DFT results

Q: What does r2SCAN give for amorphous Fe73B16Cr6Si5 (remark: a learned potential made the glass)?
A: The phonon entropy at 300 K is 3.07 k_B per atom and the zero-point energy (ZPE) is 47.4 meV per atom.

Task: estimate the r2SCAN+rVV10 result for Si-B-K-O glass (cation ratio Si:B:K = 50:25:25) (remark: a learned potential made the glass).
Answer: phonon entropy at 300 K 2.09 k_B per atom and zero-point energy (ZPE) 99.9 meV per atom

Q: What does r2SCAN+rVV10 give for Zn-Ga-Al-Zr-O glass (cation ratio Zn:Ga:Al:Zr = 52:24:17:7) (remark: a learned potential made the glass)?
A: The phonon entropy at 300 K is 2.47 k_B per atom and the zero-point energy (ZPE) is 68.0 meV per atom.

Q: What does r2SCAN+rVV10 give for indium-germanium-tellurium-selenium glass (13 at.% In, 48 at.% Ge, 12 at.% Te and 27 at.% Se) (remark: a learned potential made the glass)?
A: The phonon entropy at 300 K is 4.93 k_B per atom and the zero-point energy (ZPE) is 25.4 meV per atom.

Task: estimate the r2SCAN result for non-crystalline cobalt-tantalum-boron (77 at.% Co, 16 at.% Ta and 7 at.% B) (remark: a learned potential made the glass).
Answer: phonon entropy at 300 K 3.58 k_B per atom and zero-point energy (ZPE) 38.7 meV per atom

Task: estimate the r2SCAN+rVV10 result for Si26.2Sr16.1O36.4N21.4 glass (remark: a learned potential made the glass).
Answer: phonon entropy at 300 K 2.07 k_B per atom and zero-point energy (ZPE) 88.5 meV per atom

Q: What does r2SCAN+rVV10 give for amorphous Ge18Te82 (remark: a learned potential made the glass)?
A: The phonon entropy at 300 K is 5.97 k_B per atom and the zero-point energy (ZPE) is 18.5 meV per atom.

Task: estimate the r2SCAN+rVV10 result for Si-Al-O glass (cation ratio Si:Al = 53:47) (remark: a learned potential made the glass).
Answer: phonon entropy at 300 K 1.67 k_B per atom and zero-point energy (ZPE) 98.5 meV per atom

Task: estimate the r2SCAN+rVV10 result for germanium-silicon-selenium glass (40 at.% Ge, 27 at.% Si and 33 at.% Se) (remark: a learned potential made the glass).
Answer: phonon entropy at 300 K 3.96 k_B per atom and zero-point energy (ZPE) 37.5 meV per atom

Task: estimate the r2SCAN+rVV10 result for Zn-In-Zr-O glass (cation ratio Zn:In:Zr = 46:31:23) (remark: a learned potential made the glass).
Answer: phonon entropy at 300 K 2.66 k_B per atom and zero-point energy (ZPE) 60.5 meV per atom

Q: What does r2SCAN give for non-crystalline titanium-aluminum-niobium (55 at.% Ti, 27 at.% Al and 18 at.% Nb) (remark: a learned potential made the glass; some cells are partly ordered)?
A: The phonon entropy at 300 K is 3.52 k_B per atom and the zero-point energy (ZPE) is 38.0 meV per atom.

Q: What does r2SCAN+rVV10 give for germanium-antimony-tellurium-selenium glass (12 at.% Ge, 11 at.% Sb, 72 at.% Te and 5 at.% Se) (remark: a learned potential made the glass)?
A: The phonon entropy at 300 K is 5.95 k_B per atom and the zero-point energy (ZPE) is 18.1 meV per atom.

Task: estimate the r2SCAN+rVV10 result for Si22.2B8.6Al6.6Y3.7O31.2N27.7 glass (remark: a learned potential made the glass).
Answer: phonon entropy at 300 K 1.50 k_B per atom and zero-point energy (ZPE) 107 meV per atom

Q: What does r2SCAN+rVV10 give for amorphous Ge16Se50Te34 (remark: a learned potential made the glass)?
A: The phonon entropy at 300 K is 5.38 k_B per atom and the zero-point energy (ZPE) is 23.6 meV per atom.

Q: What does r2SCAN+rVV10 give for Hf32.5Lu4.9O43.2N19.4 glass (remark: a learned potential made the glass)?
A: The phonon entropy at 300 K is 2.56 k_B per atom and the zero-point energy (ZPE) is 66.1 meV per atom.

Q: What does r2SCAN+rVV10 give for (Hf0.59Si0.3Zr0.11)O2 glass (remark: a learned potential made the glass)?
A: The phonon entropy at 300 K is 2.20 k_B per atom and the zero-point energy (ZPE) is 78.6 meV per atom.

Q: What does r2SCAN+rVV10 give for Zn-In-Ga-Sn-O glass (cation ratio Zn:In:Ga:Sn = 53:22:16:9) (remark: a learned potential made the glass)?
A: The phonon entropy at 300 K is 2.68 k_B per atom and the zero-point energy (ZPE) is 61.3 meV per atom.

Task: estimate the r2SCAN+rVV10 result for Zn-In-W-O glass (cation ratio Zn:In:W = 45:39:16) (remark: a learned potential made the glass).
Answer: phonon entropy at 300 K 2.75 k_B per atom and zero-point energy (ZPE) 62.5 meV per atom

Task: estimate the r2SCAN+rVV10 result for B4C glass (ρ = 1.972 g/cm³) (remark: a learned potential made the glass).
Answer: phonon entropy at 300 K 0.959 k_B per atom and zero-point energy (ZPE) 121 meV per atom

Task: estimate the r2SCAN+rVV10 result for Si40.9O13.6N45.5 glass (remark: a learned potential made the glass).
Answer: phonon entropy at 300 K 1.25 k_B per atom and zero-point energy (ZPE) 111 meV per atom

Q: What does r2SCAN+rVV10 give for indium-arsenic-sulfur glass (18 at.% In, 44 at.% As and 38 at.% S) (remark: a learned potential made the glass)?
A: The phonon entropy at 300 K is 4.26 k_B per atom and the zero-point energy (ZPE) is 32.7 meV per atom.

Q: What does r2SCAN+rVV10 give for Si-La-Mg-K-O glass (cation ratio Si:La:Mg:K = 64:22:8:6) (remark: a learned potential made the glass)?
A: The phonon entropy at 300 K is 2.09 k_B per atom and the zero-point energy (ZPE) is 89.2 meV per atom.

Q: What does r2SCAN+rVV10 give for amorphous Si75Al25 oxynitride with 73% N (remark: a learned potential made the glass)?
A: The phonon entropy at 300 K is 1.32 k_B per atom and the zero-point energy (ZPE) is 106 meV per atom.

Task: estimate the r2SCAN+rVV10 result for Si24.1Sr14.8Al3.4O36.9N20.8 glass (remark: a learned potential made the glass).
Answer: phonon entropy at 300 K 2.04 k_B per atom and zero-point energy (ZPE) 88.6 meV per atom

Q: What does r2SCAN+rVV10 give for Al18.7Si9Zr5.2Hf4.5O57N5.6 glass (remark: a learned potential made the glass)?
A: The phonon entropy at 300 K is 1.82 k_B per atom and the zero-point energy (ZPE) is 88.5 meV per atom.

Q: What does r2SCAN+rVV10 give for Ti-Al-La-O glass (cation ratio Ti:Al:La = 63:24:13) (remark: a learned potential made the glass)?
A: The phonon entropy at 300 K is 2.04 k_B per atom and the zero-point energy (ZPE) is 76.0 meV per atom.

Q: What does r2SCAN give for non-crystalline iron-silicon-boron (76 at.% Fe, 13 at.% Si and 11 at.% B) (remark: a learned potential made the glass)?
A: The phonon entropy at 300 K is 3.08 k_B per atom and the zero-point energy (ZPE) is 46.4 meV per atom.

Q: What does r2SCAN+rVV10 give for amorphous Si85Mg15 oxide (remark: a learned potential made the glass)?
A: The phonon entropy at 300 K is 1.73 k_B per atom and the zero-point energy (ZPE) is 101 meV per atom.

Q: What does r2SCAN+rVV10 give for IGTO glass (Sn:In:Ga = 69:22:9) (remark: a learned potential made the glass)?
A: The phonon entropy at 300 K is 2.42 k_B per atom and the zero-point energy (ZPE) is 67.5 meV per atom.

Task: estimate the r2SCAN+rVV10 result for germanium-silicon-antimony-sulfur glass (50 at.% Ge, 7 at.% Si, 13 at.% Sb and 30 at.% S) (remark: a learned potential made the glass).
Answer: phonon entropy at 300 K 4.02 k_B per atom and zero-point energy (ZPE) 36.4 meV per atom

Q: What does r2SCAN+rVV10 give for Si21.7Zr8.9B8.1O36.7N24.5 glass (remark: a learned potential made the glass)?
A: The phonon entropy at 300 K is 1.61 k_B per atom and the zero-point energy (ZPE) is 104 meV per atom.

Task: estimate the r2SCAN+rVV10 result for Hf-Ta-O glass (cation ratio Hf:Ta = 69:31) (remark: a learned potential made the glass).
Answer: phonon entropy at 300 K 2.42 k_B per atom and zero-point energy (ZPE) 69.4 meV per atom